Task: estimate the DFT (PBEsol) result for rhombohedral cadmium cyanamide (CdCN<sub>2</sub>) (space group R-3m).
Answer: unit cell volume (hexagonal axes, Z = 3) 156.2 Å³

Task: estimate the DFT (PBE) result for La5Tl2PbN (space group I4/mcm).
Answer: unit cell volume 1135 Å³ and number of atoms in the cell 36